Calculated properties

Crystal  Space group  Theory  Result
PtPd5  P4/mmm, tetragonal  OFR2  cell volume V 88.14 Å³; number of formula units Z 1
CsCl-type GaCo  -  PBEsol  conventional cell volume 22.90 Å³; number of atoms in the cell 2
SiTeSe  C2/m, monoclinic  r2SCAN+rVV10  unit cell volume 379.7 Å³; number of atoms in the cell 12; volume per atom 31.64 Å³
CdI2-type SiS2  P-3m1  r2SCAN+D3(BJ)  cell volume V 54.16 Å³; number of formula units Z 1; volume per atom 18.05 Å³
BaNiSi2  R3m  r2SCAN+rVV10  volume of the unit cell (hexagonal axes) 246.4 Å³; number of atoms in the cell 12
thenardite (disodium sulfate)  -  PET-MAD-S 1.6 (machine-learned potential)  unit-cell volume 695.4 Å³; number of formula units Z 8
Hf2SiP3  P-4m2, tetragonal  MACE-MPA-0 (machine-learned potential)  cell volume 99.17 Å³; number of atoms in the cell 6
WMo2S6  Cm  MACE-MPA-0+D3(BJ) (machine-learned potential)  unit-cell volume 316.9 Å³; number of formula units Z 2
Hg2SeTe  I212121, orthorhombic  PBEsol  conventional cell volume 1013 Å³; number of atoms in the cell 32
Zn2NbTa  P4/mmm, tetragonal  r²SCAN  conventional cell volume (4 atoms) 63.20 Å³
Ni7Ti5  P-3m1, trigonal  r²SCAN  volume of the conventional unit cell (12 atoms) 153.6 Å³
hafnium(IV) oxide (HfO2)  Pmn21, orthorhombic  PBEsol  unit cell volume (Z = 2) 66.47 Å³
KInOF2  P4/mmm  r²SCAN  unit cell volume (Z = 1) 76.25 Å³
Ca3SrS4  P4/mmm, tetragonal  PET-OMAD-S (machine-learned potential)  unit cell volume (8 atoms) 187.9 Å³
Cu6Ni2Ru5Co  Amm2, orthorhombic  r²SCAN  unit cell volume (28 atoms) 338.5 Å³; volume per atom 12.09 Å³
LiGeNbO5  Pnma  SevenNet-l3i5 (machine-learned potential)  unit cell volume (Z = 4) 410.8 Å³; volume per atom 12.84 Å³
Ti8AlMg30CuN32  P1, triclinic  r2SCANh  volume of the conventional unit cell (Z = 1) 843.1 Å³; volume per atom 11.71 Å³
GaSiO3  P-31m, trigonal  PBEsol  cell volume V 114.8 Å³; number of atoms in the cell 10
In3AgK2Se6  C2/c, monoclinic  optB88-vdW  unit cell volume 2947 Å³; number of formula units Z 8
B2NAs  P-4m2, tetragonal  PET-MAD-S 1.6 (machine-learned potential)  cell volume 38.48 Å³; number of atoms in the cell 4
B33 PdZr  -  r²SCAN  volume of the unit cell 152.3 Å³; number of formula units Z 4; volume per atom 19.04 Å³
La4Se3S5  P1, triclinic  HSE06  unit cell volume 289.3 Å³; number of formula units Z 1
W4HfSc  F-43m, cubic  mBEEF  unit cell volume 425.0 Å³; number of formula units Z 4
Al3PAs2  Imm2, orthorhombic  GFN1-xTB (tight binding)  cell volume V (12 atoms) 258.0 Å³